3C-SiC by DFT-PBEsol => lattice parameter along the a axis 4.364 Å, calculated density 3.203 g cm⁻³, average nearest-neighbor distance 1.890 Å, mean nearest-neighbour (NN) distance of carbon for a coordination number of 4 1.890 Å; vs experimental value: a = 4.348 Å (cubic), density 3.16 g/cm³ (β)